Simulation summary

Ti3CSbN [P-3m1] was studied in r²SCAN, where its Ti–N nearest-neighbor distance equals 2.08 Å, its Ti–C nearest-neighbor distance equals 2.10 Å and its Ti–Sb nearest-neighbor distance equals 2.87 Å.
HgPb2I2Cl2 [Cm] was studied in r²SCAN, where its formation energy per atom equals -0.9 eV/atom.